| Formula | Symmetry | System | Method | Remark | Result |
|---|---|---|---|---|---|
| rhombohedral LaAlO3 | #167 | Pt hopping between interstitial positions, +2 charge state | r²SCAN | - | 3D migration barrier 3.77 eV |
| Tb2O2Te | #139 | - | r²SCAN | - | K_0 87 GPa |
| HfZr2P2 | #127 | - | r²SCAN | - | E_f -1.30 eV per atom |
| Ca2Ge7O16 | #117 | - | r²SCAN | signs depend on the cell's orientation | clamped-ion electro-optic coefficient r13 0.11 pm/V; clamped-ion electro-optic coefficient r51 0.11 pm/V |
| Ruddlesden–Popper Sr3Ti2O7 | I4/mmm | +1.5% biaxial strain in the (100) plane | r²SCAN | - | strain energy per atom 5.238 meV/atom; avg. in-plane stress (+ = tension) 4.465 GPa |
| LiGaS2 | Pna21 | - | r²SCAN | - | single-crystal elastic constant C11 84.1 GPa; single-crystal elastic constant C12 37.5 GPa; single-crystal elastic constant C13 25.1 GPa; single-crystal elastic constant C22 70.3 GPa; single-crystal elastic constant C23 27.8 GPa; single-crystal elastic constant C33 92.2 GPa |
| La3Rh7Ir2 | #166 | - | r²SCAN | - | electronic DOS at the Fermi energy 1.02 per eV per atom |
| NiGeO3 | #148 | - | HSE06 | - | cell volume per atom 9.6 A^3/atom |
| MgZrIr2 | #123 | - | r²SCAN | - | unscreened free-electron (Drude) plasma energy 3.38 eV; minimum principal-axis bare plasma energy ħω_p,min 3.04 eV; lowest-energy plasmon 15.30 eV; LSPR quality factor −ε′/ε″ (λ = 633 nm) 0.02; solar absorptivity of the opaque material 42 %; T_lum (film thickness 10 nm) 20 % |
| LaRh2Si2 | #139 | - | r²SCAN | - | bulk modulus 125 GPa |
| LaMg3Ag | Pnma | - | r²SCAN | - | calculated bandgap energy 0.00 eV |
| Si0.67La0.19Al0.14O1.117N0.479 glass | - | - | r²SCAN+rVV10 | a learned potential made the glass; this method failed its lab check; its conductivities tend to be low | vibrational thermal conductivity at 600 K in the Allen–Feldman model 1.06 W/(m K) |
| Na3GdBr6 | P21/c | - | r²SCAN+rVV10 | - | centroid of the Na-projected phonon DOS 127 cm⁻¹; centroid of the Gd-projected phonon DOS 107 cm⁻¹; centroid of the Br-projected phonon DOS 91 cm⁻¹ |
| BaMg3La2 | P4/mmm | - | r²SCAN | without LO-TO splitting | highest-frequency Γ mode without LO–TO splitting 199 cm⁻¹ |
| BaZnF4 | #36 | electrons | r²SCAN + spin-orbit coupling | - | maximum power factor per unit relaxation time (PF/τ) at room temperature 3.0 ×10¹⁰ W/(m K² s); maximum power factor per unit relaxation time (PF/τ) at 600 K 8.4 ×10¹⁰ W/(m K² s); maximum power factor per unit relaxation time (PF/τ) at 900 K 15 ×10¹⁰ W/(m K² s) |
| CsSrBi | #129 | pressure: 1 GPa | r²SCAN | - | strong-absorption onset (α = 10 μm⁻¹) 2.129 eV; R at 589 nm 29.99 %; real part of the complex refractive index at 589 nm 3.357; extinction coefficient k at 589 nm 0.443; real part of the complex refractive index at 193 nm 0.991; extinction coefficient k at 193 nm 1.090 |
| Na2SrOsO6 | #14 | 189Os Mössbauer spectrum | r²SCAN | - | osmium isomer shift δ_IS (rel. to Ir-189 source) -2.84 mm/s |
| diamond cubic Si | - | C_Si-Vac_Si complex | r²SCAN | - | binding energy E_b (positive = bound) for C_Si⁰ + Vac_Si⁺ -> (C_Si–Vac_Si)⁺ 0.46 eV; binding energy E_b (positive = bound) for C_Si⁰ + Vac_Si⁰ -> (C_Si–Vac_Si)⁰ 0.45 eV; binding energy E_b (positive = bound) for C_Si⁰ + Vac_Si⁻ -> (C_Si–Vac_Si)⁻ 0.51 eV |
| SmGaSb2 | C2221 | - | r²SCAN | - | electron–phonon coupling constant λ 0.28; share of the total EPC constant due to the three lowest-frequency phonon branches 19 %; superconducting critical temperature T_c in the absence of 4f moments 0.00 K; T_c (anisotropic gap, no 4f moments) 0.00 K; electronic specific heat coefficient γ including electron-phonon enhancement 2.3 mJ/(K² mol of formula units); N(E_F) for both spins 0.19 per eV per atom |
| Cu2MgO4 | #141 | - | r²SCAN | - | c_v at 298 K 0.591 kJ/(kg K) |
| Na2Ni(CN)4·3H2O | #2 | - | r²SCAN+rVV10 | - | hull distance 172 meV/atom; E_coh 4.55 eV per atom; mass per unit volume 1.90 g/cm3 |
| BiRh3O6 | #65 | - | r²SCAN | - | phonon band centre 369 cm⁻¹; Debye temperature θ_D from the average phonon frequency 707 K; max. phononic bandgap width 18 cm⁻¹; ZPVE 68.5 meV/atom; c_v at 298 K 0.306 kJ/(kg K) |
| MnAu2(CN)8·8H2O | #2 | - | HSE06 | - | calculated minimum direct band gap 3.59 eV; calculated SOC-corrected band gap 3.58 eV |
| ordered BaGa3.5Al0.5 | #115 | - | r²SCAN | - | shear modulus 36.4 GPa; E 89.5 GPa; negative ratio of transverse to axial strain 0.23; mass per unit volume 5.86 g/cm3; modulus of hydrostatic compression 54.7 GPa; universal elastic anisotropy (A_U) 0.17 |
| PbFI on WS2 | - | - | r²SCAN+rVV10 with HSE06 band edges | - | band offset CBM(PbFI) − CBM(WS2) -0.381 eV |
| Zr2O(PO4)2 | Cmce | (001) surface, ending in O over P | r²SCAN | - | γ_surf 1.18 J m-2 |
| ordered Ga0.25Al0.75As0.75Sb0.25 | #8 | biaxially strained by -0.5% in the (100) plane | HSE06 | without LO-TO splitting | highest-frequency Γ mode without LO–TO splitting 366 cm⁻¹ |
| NaTlUCl6 | #163 | - | r²SCAN+U shifted to the HSE06 gap | - | long-wavelength index of refraction 1.71; ε_∞ 2.94; real part of the complex refractive index at 589 nm 1.75; birefringence Δn at long wavelengths 0.003; birefringence at a wavelength of 589 nm 0.003; constringence 30 |
| BaSrCa2Zn2N4 | Amm2 | - | revTPSS | - | calculated smallest valence-to-conduction band gap at the same k-point 0.533 eV |
| MgPt4In3 | #139 | - | r²SCAN | - | Pt-5d N(E_F) per eV per Pt atom 0.21; In-5s N(E_F) per eV per In atom 0.063; In-5p N(E_F) per eV per In atom 0.25 |
| fcc Au (110)/tetragonal CdAs2 (110) interface | - | - | r²SCAN+rVV10 | - | minimum interfacial distance 2.45 Å; interface dipole potential 1.15 eV |
| LuRhGe2 | Immm | - | r²SCAN+rVV10 | - | E_f -0.83 eV per atom |